DFT results

L12-ordered CoPt3, uniaxial strain ε = +0.75% along [110] / PBEsol+DMFT / Sommerfeld parameter γ 88.80 mJ/(mol K²)
V3SbRh12 (space group Im-3m) / PBEsol+DMFT / Sommerfeld parameter γ 28.88 mJ/(mol K²)
Ta2Pd (space group Fmmm) / PBEsol+DMFT / Sommerfeld parameter γ 5.079 mJ/(mol K²)
Sr2NbO4 (space group I4/mmm) / PBEsol+DMFT / Sommerfeld parameter γ 13.251 mJ/(mol K²)
ordered W0.75Mo0.25 (space group Ama2) / PBEsol+DMFT / Sommerfeld parameter γ 0.816 mJ/(mol K²)
CrB-type manganese monoboride (MnB) / PBEsol+DMFT / Sommerfeld parameter γ 18.252 mJ/(mol K²); vs observed: MnB (Pnma): Sommerfeld coefficient 5.48 mJ/(mol K²)
La2Ni2Ga (space group P4/mbm), (100) slab, 3.6 Å slab / PBEsol+DMFT / Sommerfeld parameter γ 9.825 mJ/(mol K²)
Nb7Co (space group Im-3m) / PBEsol+DMFT / Sommerfeld parameter γ 21.288 mJ/(mol K²)
YRh2Sn (space group I4/mmm) / PBEsol+DMFT / Sommerfeld parameter γ 3.864 mJ/(mol K²)
C14 HfFe2 (space group P63/mmc) / PBEsol+DMFT / Sommerfeld parameter γ 34.77 mJ/(mol K²)
Ir5Rh4 (space group I4/mmm), (001) slab, 3.8 Å slab / PBEsol+DMFT / Sommerfeld parameter γ 38.088 mJ/(mol K²)
Mo2Si3C5 (space group R3m), ε_biax = +2% in the (0001) plane, all other strains zero / PBEsol+DMFT / Sommerfeld parameter γ 11.00 mJ/(mol K²)
CaMn2P2 (space group I4/mmm), +1% equibiaxial strain in (001) / PBEsol+DMFT / Sommerfeld parameter γ 43.615 mJ/(mol K²)
Ru7Al2 (space group P-3m1) / PBEsol+DMFT / Sommerfeld parameter γ 46.791 mJ/(mol K²)
Sc3CoGa3Ge2 (space group P-62m), uniaxial strain ε = -1.5% along [1-100] / PBEsol+DMFT / Sommerfeld parameter γ 6.543 mJ/(mol K²)
Rh4Ni (space group R-3m), (0001) surface, 10.7 Å film / PBEsol+DMFT / Sommerfeld parameter γ 31.520 mJ/(mol K²)